Calculated properties

L12 TiPd3 by r2SCAN -> root-mean-square Fermi velocity 3.57 10⁵ m/s, plasma frequency along a 2.63 eV, plasma frequency along b 2.63 eV, plasma frequency along c 2.63 eV
A15 Nb3Sn in Pm-3n by r2SCAN -> root-mean-square Fermi velocity 2.63 10⁵ m/s
Ti-Cu-Al compound TiCu3Al in Cmcm, orthorhombic by r2SCAN -> root-mean-square Fermi velocity 4.23 10⁵ m/s, plasma frequency along a 3.64 eV, plasma frequency along b 3.76 eV, plasma frequency along c 4.31 eV
Fe-Rh-Al compound FeRh5Al4 in P4/mmm, tetragonal by r2SCAN -> root-mean-square Fermi velocity 5.67 10⁵ m/s, plasma frequency along a 4.22 eV, plasma frequency along b 4.22 eV, plasma frequency along c 3.42 eV